Calculated properties

Formula; Method; Highest infrared-active longitudinal optical mode frequency [cm⁻¹]
ferroelectric monopotassium phosphate; r2SCAN; 2638